Crystal, Theory, Conventional cell volume (Z = 4) [Å³], Volume per atom [Å³]
chalcopyrite copper thiogallate, r²SCAN+rVV10, 293.9, 18.37